Computed values

When Ta2FePtSn2 in I-42d is calculated with r²SCAN + SOC (remark: The undoped crystal's own electrons and holes change the coefficient by 10 μV/K or more up to 10¹⁹ per cm³ at 900 K, and the second set's often at heavier doping and lower temperature too. Those values hang on the gap, and on giving electrons and holes the same relaxation time. HSE06 gives these bands a gap of 1.33 eV), the ni at 600 K is 2.3e+16 cm^-3 and the ni at 900 K is 1e+18 cm^-3.

When AgCu₂VSe₄ in P-42m is calculated with r²SCAN + SOC (remark: The undoped crystal's own electrons and holes change the coefficient by 10 μV/K or more up to 10¹⁹ per cm³ at 900 K, and the second set's often at heavier doping and lower temperature too. Those values hang on the gap, and on giving electrons and holes the same relaxation time. r2SCAN usually makes a gap too narrow. HSE06 gives these bands a gap of 1.59 eV), the ni at 600 K is 8.4e+16 cm^-3 and the ni at 900 K is 2.8e+18 cm^-3.

We ran r²SCAN + SOC on GaS₂ in P-1 (remark: The undoped crystal's own electrons and holes change the coefficient by 10 μV/K or more up to 10¹⁸ per cm³ at 900 K, and the second set's often at heavier doping and lower temperature too. Those values hang on the gap, and on giving electrons and holes the same relaxation time. r2SCAN usually makes a gap too narrow. HSE06 gives these bands a gap of 2.16 eV) and found that its ni at 900 K is 4.2e+16 cm^-3.

We ran r²SCAN + SOC on BaZnTiSe4 in P4/nbm and found that its ni at 900 K is 1.4e+15 cm^-3.

We ran HSE06 + SOC on TiSe5 in Cmcm and found that its ni at 300 K is 5.9e+17 cm^-3, its ni at 600 K is 7e+18 cm^-3 and its ni at 900 K is 2.2e+19 cm^-3.

When CaMgGe in Pnma is calculated with HSE06 + SOC, the ni at 300 K is 6.7e+16 cm^-3, the ni at 600 K is 2.9e+18 cm^-3 and the ni at 900 K is 1.5e+19 cm^-3.

We ran r²SCAN + SOC on Ca₂ZnP₂ in Cmc2₁ and found that its ni at 600 K is 1.4e+14 cm^-3 and its ni at 900 K is 2.1e+16 cm^-3.

When Li₄Ba₃Sb₄ in Immm is calculated with r²SCAN + SOC (remark: The undoped crystal's own electrons and holes change the coefficient by 10 μV/K or more up to 10²⁰ per cm³ at 300 K, up to 10²⁰ at 600 K and up to 10²⁰ at 900 K, and the second set's often at heavier doping and lower temperature too. Those values, of which some even have their sign reversed, hang on the overlap, and on giving electrons and holes the same relaxation time. r2SCAN can close a real gap. HSE06 gives these bands a gap of 0.02 eV), the ni at 300 K is 7.1e+19 cm^-3, the ni at 600 K is 1.1e+20 cm^-3 and the ni at 900 K is 1.6e+20 cm^-3.

We ran r²SCAN + SOC on Ga₂AlAsTe₃ in Cm (remark: The undoped crystal's own electrons and holes change the coefficient by 10 μV/K or more up to 10¹⁹ per cm³ at 600 K and up to 10¹⁹ at 900 K, and the second set's often at heavier doping and lower temperature too. Those values, of which some even have their sign reversed, hang on the gap, and on giving electrons and holes the same relaxation time. r2SCAN usually makes a gap too narrow. HSE06 gives these bands a gap of 0.75 eV) and found that its ni at 300 K is 3.5e+15 cm^-3, its ni at 600 K is 8.5e+17 cm^-3 and its ni at 900 K is 7.4e+18 cm^-3.

When ordered In₀.₅Al₀.₅Sb in I-42d is calculated with HSE06 + SOC, the ni at 600 K is 1.8e+14 cm^-3 and the ni at 900 K is 2.1e+16 cm^-3.

We ran HSE06 + SOC on CaIr₂B₂ in Fddd and found that its ni at 300 K is 7.6e+20 cm^-3, its ni at 600 K is 7.9e+20 cm^-3 and its ni at 900 K is 8.5e+20 cm^-3.

When Cu₃VTe₃Se in R3m is calculated with r²SCAN + SOC (remark: The undoped crystal's own electrons and holes change the coefficient by 10 μV/K or more up to 10¹⁸ per cm³ at 600 K and up to 10¹⁹ at 900 K, and the second set's often at heavier doping and lower temperature too. Those values hang on the gap, and on giving electrons and holes the same relaxation time. r2SCAN usually makes a gap too narrow. HSE06 gives these bands a gap of 1.03 eV), the ni at 600 K is 4.7e+17 cm^-3 and the ni at 900 K is 7.3e+18 cm^-3.

We ran r²SCAN + SOC on Y₂CrN₄ in P2₁/m and found that its ni at 900 K is 4.2e+16 cm^-3.

When emplectite BiCuS₂ is calculated with r²SCAN + SOC (remark: The undoped crystal's own electrons and holes change the coefficient by 10 μV/K or more up to 10¹⁹ per cm³ at 600 K and up to 10²⁰ at 900 K, and the second set's often at heavier doping and lower temperature too. Those values, of which some even have their sign reversed, hang on the gap, and on giving electrons and holes the same relaxation time. r2SCAN usually makes a gap too narrow), the ni at 300 K is 1.5e+15 cm^-3, the ni at 600 K is 1.2e+18 cm^-3 and the ni at 900 K is 1.6e+19 cm^-3.

When CaBi₂Se₄ in R-3m is calculated with r²SCAN + SOC (remark: The undoped crystal's own electrons and holes change the coefficient by 10 μV/K or more up to 10¹⁸ per cm³ at 600 K and up to 10¹⁹ at 900 K, and the second set's often at heavier doping and lower temperature too. Those values, of which some even have their sign reversed, hang on the gap, and on giving electrons and holes the same relaxation time. r2SCAN usually makes a gap too narrow. HSE06 gives these bands a gap of 0.58 eV), the ni at 300 K is 1.7e+15 cm^-3, the ni at 600 K is 3.4e+17 cm^-3 and the ni at 900 K is 3e+18 cm^-3.

We ran HSE06 + SOC on SrTeS₂ in C2/c and found that its ni at 900 K is 3.7e+16 cm^-3.